[GGA-PBEsol] InAlMgO4 (R3m, #160): cell volume (hexagonal axes) = 235.2 Å³, number of formula units Z = 3
[PET-MAD-S 1.6 (machine-learned potential)] In5GaAl2Sb8 (Imm2, #44): unit cell volume = 1049 Å³, number of formula units Z = 2
[MACE-MPA-0 (machine-learned potential)] Ru3Rh (Pmm2, #25): volume of the unit cell (Z = 1) = 55.56 Å³
[HSEsol] Rh2Cu3 (R-3m, #166): unit cell volume (hexagonal axes, 15 atoms) = 185.0 Å³, volume per atom = 12.33 Å³
[GGA-PBEsol] ZnSc3AsTe4 (P1, #1): unit cell volume = 579.6 Å³, number of formula units Z = 2
[r²SCAN] CaNi3Cu2 (P6/mmm, #191): unit cell volume (Z = 1) = 82.56 Å³, volume per atom = 13.76 Å³
[GGA-PBEsol] B5PAs4 (R3m, #160): unit cell volume (hexagonal axes, Z = 3) = 396.2 Å³
[r2SCAN+U] Na2Ni7O14 (P-1, #2): unit cell volume = 267.3 Å³, number of formula units Z = 1
[r²SCAN] MgGa5O8 (F-43m, #216): conventional cell volume (Z = 4) = 595.8 Å³
[r²SCAN] BaTl3 (P6_3/mmc, #194): volume of the unit cell = 267.7 Å³, number of formula units Z = 2, volume per atom = 33.46 Å³
[PET-OMat-S (machine-learned potential)] MgSnSe2 (C2/m, #12): unit cell volume = 393.3 Å³, number of formula units Z = 4
[GGA-PBE] ZnZr2NiIn (Cmmm): unit cell volume (20 atoms) = 368.9 Å³, volume per atom = 18.45 Å³
[MACE-MPA-0 (machine-learned potential)] K3MoCl6 (Fm-3m, #225): conventional cell volume (Z = 4) = 1275 Å³
[GGA-PBEsol] Sn7C (Amm2, #38): volume of the conventional unit cell = 466.9 Å³, number of atoms in the cell = 16
[GGA-PBEsol] ordered Ba0.5Sr0.5TiO3 (P4/mmm, #123): volume of the unit cell = 122.4 Å³, number of atoms in the cell = 10
[r²SCAN] MnSc24Se24S23 (P1): unit cell volume (72 atoms) = 1549 Å³, volume per atom = 21.52 Å³